revPBE gives Eu2ZnGe2OS6 in P-421m an E_form of -1.18 eV per atom.
r2SCAN+rVV10 gives monoclinic C18H22I2N2O7 in C2, No. 5 an n-type DOS effective mass of 6.6 m0, an effective density of states in the conduction band at 300 K of 4.3e+20 per cm³, an energy difference between the first and second conduction bands of 0.05 eV, a hole effective mass of 10 m0, a hole density-of-states effective mass of 11 m0 and an effective density of states at the valence band edge at 300 K of 9.8e+20 per cm³.
r2SCAN predicts that hexagonal Zr2NiP2 in P6_3/mmc, No. 194 has a plasma frequency of 2.4 eV, an rms Fermi velocity of 0.48 ×10⁶ m/s, a density of states at the Fermi level for both spins of 0.15 per eV per atom, an electron-phonon coupling strength of 0.15, an electron-phonon coupling parameter for transport of 0.15 and a phonon energy at which the cumulative transport electron-phonon coupling reaches half its total of 20 meV.
r2SCAN gives trigonal AgScSe2 in P-3m1, No. 164 a number of electrons in occupied 4d states per Ag atom of 9.9, a mean energy of the filled silver 4d states measured from the valence band edge of -3.58 eV, a number of electrons in occupied 3d states per Sc atom of 1.7, a number of electrons in occupied 4p states per Se atom of 4.8 and a mean energy of the filled selenium 4p states measured from the valence band edge of -2.92 eV.
PBEsol predicts that tetragonal Rh5SnSi2 in I4/mcm, No. 140 has a bulk modulus of 197 GPa.
r2SCAN shifted to the HSE06 gap predicts that tetragonal Li2BaPa2O7 in I4/mmm, No. 139 has a long-wavelength index of refraction of 1.93, an ε∞ of 3.71, a n at 589 nm of 1.96, a birefringence in the long-wavelength limit of 0.047, a Δn(589 nm) of 0.049 and a νd of 38.
PET-OMat-S (machine-learned potential) gives MnP-type platinum monogermanide (-3% biaxial strain in the (001) plane) a lowest zone-center optical phonon frequency (negative if imaginary) of 47.91 cm^-1.
r2SCAN gives tetragonal Ag2InGaSe4 in I-4, No. 82 a magnetic moment per atom of 0.00 μB per atom.
SevenNet-l3i5+D3(BJ) (machine-learned potential) predicts that orthorhombic carbon monoxide in Pnma, No. 62 (remark: doubtful: it relaxed to a cell whose proportions differ from the given one's by over 8%) has a lowest zone-center optical phonon frequency (negative if imaginary) of 68.96 cm^-1.
rSCAN predicts that tetragonal magnesium boron nitride in P4/mmm, No. 123 has a calculated band gap of 0.83 eV.
MACE-MPA-0 (machine-learned potential) gives hexagonal TaRuCo in P6_3/mmc, No. 194 (+1.5% uniaxial strain along [0001]) a lowest zone-center optical phonon frequency (negative if imaginary) of 83.40 cm^-1.
r2SCAN gives monoclinic RhPd2Bi4 in C2/m, No. 12 a 4d-projected local density of states at the Fermi level per eV per rhodium atom of 0.57, a 4d-projected local density of states at the Fermi level per eV per palladium atom of 0.22, a 6s-projected local density of states at the Fermi level per eV per bismuth atom of 0.046 and a 6p-projected local density of states at the Fermi level per eV per bismuth atom of 0.44.
r2SCAN gives Am2O2At in C2/m a number of electrons in occupied 6d states per Am atom of 1.2, an EF-referenced center of mass of the occupied Am 6d partial DOS of -4.64 eV, a number of electrons in occupied 5f states per Am atom of 6.6, an EF-referenced center of mass of the occupied Am 5f partial DOS of -0.68 eV, a number of electrons in occupied 2p states per O atom of 4.7 and an EF-referenced center of mass of the occupied O 2p partial DOS of -4.63 eV.
MEAM (force field) gives Cr3Co in Cmcm a lowest zone-center optical phonon frequency (negative if imaginary) of 90.07 cm^-1.
r2SCAN+U gives trigonal CaUNbO6 in P-31c, No. 163 a hull distance of 63 meV atom⁻¹ and a density of 6.02 g cm⁻³.
r2SCAN gives tetragonal NaNp5S8 in I-4, No. 82 a mean Bader charge on sodium atoms of 0.87 e, a mean Bader charge on neptunium atoms of 1.86 e and a mean Bader charge on sulfur atoms of -1.27 e.
HSE06 predicts that tetragonal K5CuO2Se in P4/mmm, No. 123 has a calculated band gap of 2.64 eV.
r2SCAN gives hexagonal Sr2Ag9Zn6 in P6/mmm, No. 191 a 4d-projected local density of states at the Fermi level per eV per strontium atom of 0.48, a 4d-projected local density of states at the Fermi level per eV per silver atom of 0.040 and a 3d-projected local density of states at the Fermi level per eV per zinc atom of 0.005.
r2SCAN+rVV10 predicts that triclinic ruthenium tetraphosphide has a calculated band gap of 1.31 eV. In the lab, RuP4 (P-1) shows a band gap of 0.64 eV (h, triclinic, powder, 400 to 550 K, thermal gap, twice the resistivity activation energy, resistivity vs temperature).
r2SCAN+rVV10 with HSE06 band edges predicts that BaS(100) with a ScPdSb(100) overlayer has a valence-band offset (ScPdSb minus BaS) of 3.21 eV and a conduction-band offset (ScPdSb minus BaS) of 0.55 eV.
r2SCAN gives monoclinic Hf2CuGe2 in C2/m, No. 12 a bulk modulus of 149 GPa.
HSE06 predicts that a tellurium monovacancy (V_Te) in triclinic ZnIn2TeSe3 in P1, No. 1 has a (2+/0) defect level above the top of the valence band of 0.40 eV and a (2+/0) defect level below the bottom of the conduction band of 1.25 eV.
HSE06 gives monoclinic Cs2Ba2O3 in P2_1/c, No. 14 a calculated direct band gap of 3.14 eV.
HISS predicts that trigonal PtNiCuAl3 in P3m1, No. 156 has an average DOS within approximately ±0.4 eV of the Fermi level of 0.195 states/eV per atom.